Task: estimate the r²SCAN result for TiAuGa2 [Cmcm].
Answer: optical absorption per unit volume of a small spherical particle in water between 400 and 700 nm 11 μm²/μm³ and optical absorption per unit volume of a small spherical particle in water between 700 and 1350 nm 3.7 μm²/μm³

Task: estimate the r²SCAN result for V6RhAs [Pm-3].
Answer: optical absorption per unit volume of a small spherical particle in water between 400 and 700 nm 10 μm²/μm³ and optical absorption per unit volume of a small spherical particle in water between 700 and 1350 nm 2.3 μm²/μm³

Q: What does r²SCAN give for Ho2Ti3Si4 [P41212]?
A: The optical absorption per unit volume of a small spherical particle in water between 400 and 700 nm is 15 μm²/μm³ and the optical absorption per unit volume of a small spherical particle in water between 700 and 1350 nm is 6.3 μm²/μm³.

Q: What does r²SCAN give for Ba2Ag4Ga3Sn [P-4m2]?
A: The optical absorption per unit volume of a small spherical particle in water between 400 and 700 nm is 28 μm²/μm³ and the optical absorption per unit volume of a small spherical particle in water between 700 and 1350 nm is 4.9 μm²/μm³.

Q: What does r²SCAN give for Ba2Cr2OSe2F2 [I4/mmm]?
A: The optical absorption per unit volume of a small spherical particle in water between 400 and 700 nm is 5.4 μm²/μm³ and the optical absorption per unit volume of a small spherical particle in water between 700 and 1350 nm is 0.28 μm²/μm³.

Task: estimate the r²SCAN result for ScRuAuZn [Pmmm].
Answer: optical absorption per unit volume of a small spherical particle in water between 400 and 700 nm 13 μm²/μm³ and optical absorption per unit volume of a small spherical particle in water between 700 and 1350 nm 3.7 μm²/μm³

Q: What does r2SCAN+rVV10 give for Pt2Te3 [R-3m]?
A: The optical absorption per unit volume of a small spherical particle in water between 400 and 700 nm is 16 μm²/μm³ and the optical absorption per unit volume of a small spherical particle in water between 700 and 1350 nm is 3.6 μm²/μm³.

Task: estimate the r²SCAN result for YRh4Ga2Al [R-3m].
Answer: optical absorption per unit volume of a small spherical particle in water between 400 and 700 nm 15 μm²/μm³ and optical absorption per unit volume of a small spherical particle in water between 700 and 1350 nm 4.9 μm²/μm³

Task: estimate the r²SCAN result for Ca2Ir2ZnIn3 [Cm].
Answer: optical absorption per unit volume of a small spherical particle in water between 400 and 700 nm 19 μm²/μm³ and optical absorption per unit volume of a small spherical particle in water between 700 and 1350 nm 6.3 μm²/μm³

Task: estimate the r²SCAN result for Ir3Zn2Ga2 [R-3m].
Answer: optical absorption per unit volume of a small spherical particle in water between 400 and 700 nm 23 μm²/μm³ and optical absorption per unit volume of a small spherical particle in water between 700 and 1350 nm 4.2 μm²/μm³

Task: estimate the r²SCAN result for MgAg12In3 [P4/mmm].
Answer: optical absorption per unit volume of a small spherical particle in water between 400 and 700 nm 22 μm²/μm³ and optical absorption per unit volume of a small spherical particle in water between 700 and 1350 nm 1.5 μm²/μm³

Q: What does r²SCAN give for Ba3Pd4Zn2 [C2/m]?
A: The optical absorption per unit volume of a small spherical particle in water between 400 and 700 nm is 21 μm²/μm³ and the optical absorption per unit volume of a small spherical particle in water between 700 and 1350 nm is 7.4 μm²/μm³.

Task: estimate the r²SCAN result for Ta3Cu [Cmmm].
Answer: optical absorption per unit volume of a small spherical particle in water between 400 and 700 nm 17 μm²/μm³ and optical absorption per unit volume of a small spherical particle in water between 700 and 1350 nm 3.1 μm²/μm³

Q: What does r²SCAN give for NbRh3In2 [P4/mmm]?
A: The optical absorption per unit volume of a small spherical particle in water between 400 and 700 nm is 15 μm²/μm³ and the optical absorption per unit volume of a small spherical particle in water between 700 and 1350 nm is 4.3 μm²/μm³.

Q: What does r²SCAN give for Ag2Au2Sb [P4/mbm]?
A: The optical absorption per unit volume of a small spherical particle in water between 400 and 700 nm is 16 μm²/μm³ and the optical absorption per unit volume of a small spherical particle in water between 700 and 1350 nm is 3.4 μm²/μm³.

Q: What does r²SCAN give for CaInGe [C2/m]?
A: The optical absorption per unit volume of a small spherical particle in water between 400 and 700 nm is 10 μm²/μm³ and the optical absorption per unit volume of a small spherical particle in water between 700 and 1350 nm is 3.3 μm²/μm³.

Q: What does r²SCAN give for Cu2Si [Cm]?
A: The optical absorption per unit volume of a small spherical particle in water between 400 and 700 nm is 13 μm²/μm³ and the optical absorption per unit volume of a small spherical particle in water between 700 and 1350 nm is 3.7 μm²/μm³.

Q: What does r²SCAN give for Zr2Ni9Al [P4/mmm]?
A: The optical absorption per unit volume of a small spherical particle in water between 400 and 700 nm is 10 μm²/μm³ and the optical absorption per unit volume of a small spherical particle in water between 700 and 1350 nm is 2.1 μm²/μm³.

Task: estimate the r²SCAN result for Y4Ni3Ge [Pmm2].
Answer: optical absorption per unit volume of a small spherical particle in water between 400 and 700 nm 20 μm²/μm³ and optical absorption per unit volume of a small spherical particle in water between 700 and 1350 nm 5.1 μm²/μm³

Q: What does r²SCAN give for Ba3Al5 [P63/mmc]?
A: The optical absorption per unit volume of a small spherical particle in water between 400 and 700 nm is 15 μm²/μm³ and the optical absorption per unit volume of a small spherical particle in water between 700 and 1350 nm is 5.7 μm²/μm³.

Task: estimate the r²SCAN result for Ca2Ni2RhGe2 [Pmma].
Answer: optical absorption per unit volume of a small spherical particle in water between 400 and 700 nm 23 μm²/μm³ and optical absorption per unit volume of a small spherical particle in water between 700 and 1350 nm 5.1 μm²/μm³

Q: What does r²SCAN give for Ag5In [Cmmm]?
A: The optical absorption per unit volume of a small spherical particle in water between 400 and 700 nm is 25 μm²/μm³ and the optical absorption per unit volume of a small spherical particle in water between 700 and 1350 nm is 1.0 μm²/μm³.

Task: estimate the r²SCAN result for Rh4PtGa5 [P4/mmm].
Answer: optical absorption per unit volume of a small spherical particle in water between 400 and 700 nm 17 μm²/μm³ and optical absorption per unit volume of a small spherical particle in water between 700 and 1350 nm 6.3 μm²/μm³

Task: estimate the r²SCAN result for Y2IrAu3Ga4 [P-4m2].
Answer: optical absorption per unit volume of a small spherical particle in water between 400 and 700 nm 18 μm²/μm³ and optical absorption per unit volume of a small spherical particle in water between 700 and 1350 nm 5.9 μm²/μm³

Q: What does r²SCAN give for BaAu11Ge [C2/m]?
A: The optical absorption per unit volume of a small spherical particle in water between 400 and 700 nm is 24 μm²/μm³ and the optical absorption per unit volume of a small spherical particle in water between 700 and 1350 nm is 3.9 μm²/μm³.

Q: What does r²SCAN give for LaPdAu2 [Cmcm]?
A: The optical absorption per unit volume of a small spherical particle in water between 400 and 700 nm is 17 μm²/μm³ and the optical absorption per unit volume of a small spherical particle in water between 700 and 1350 nm is 6.8 μm²/μm³.

Task: estimate the r²SCAN result for NpCo2 [R3m].
Answer: optical absorption per unit volume of a small spherical particle in water between 400 and 700 nm 9.4 μm²/μm³ and optical absorption per unit volume of a small spherical particle in water between 700 and 1350 nm 3.4 μm²/μm³

Q: What does r²SCAN give for Ca3Rh2P3 [Cmcm]?
A: The optical absorption per unit volume of a small spherical particle in water between 400 and 700 nm is 18 μm²/μm³ and the optical absorption per unit volume of a small spherical particle in water between 700 and 1350 nm is 7.4 μm²/μm³.

Task: estimate the r²SCAN result for C40 TaGe2 [P6422].
Answer: optical absorption per unit volume of a small spherical particle in water between 400 and 700 nm 7.5 μm²/μm³ and optical absorption per unit volume of a small spherical particle in water between 700 and 1350 nm 4.0 μm²/μm³

Q: What does r²SCAN give for Ni3Pt [Pmmm]?
A: The optical absorption per unit volume of a small spherical particle in water between 400 and 700 nm is 13 μm²/μm³ and the optical absorption per unit volume of a small spherical particle in water between 700 and 1350 nm is 3.2 μm²/μm³.

Task: estimate the r²SCAN result for B2 RhIn.
Answer: optical absorption per unit volume of a small spherical particle in water between 400 and 700 nm 19 μm²/μm³ and optical absorption per unit volume of a small spherical particle in water between 700 and 1350 nm 7.6 μm²/μm³

Task: estimate the r²SCAN result for Pd2AuGe4 [R-3m].
Answer: optical absorption per unit volume of a small spherical particle in water between 400 and 700 nm 14 μm²/μm³ and optical absorption per unit volume of a small spherical particle in water between 700 and 1350 nm 4.1 μm²/μm³